DFT results

Formula	Space group	System	Method	Phonon frequency below which 50% of the heat is carried for a grain size of 100 nm [1/cm]	Phonon frequency below which 90% of the heat is carried for a grain size of 100 nm [1/cm]
NiMn4O8	C2/m	at 600 K	r2SCAN+U	110	357
YAlS₃	Pnma	T = 300 K	DFT-r2SCAN	73	279
MnRhSe₂	Pmm2	T = 300 K	r2SCAN+rVV10	39	85
BiAlO₃	Pcca	T = 600 K	DFT-r2SCAN	74	403
ordered Ba₀.₅Sr₀.₅Te₀.₅Se₀.₅	R3m	T = 600 K	r2SCAN+rVV10	55	97
La₂EuS₄	I-42d	T = 600 K	DFT-r2SCAN	42	105
InGeTe3	R-3	at 300 K	r2SCAN+rVV10	34	63
Mn₃Al₂Si₃O₁₂	Ia-3d	T = 600 K	r2SCAN+U	72	451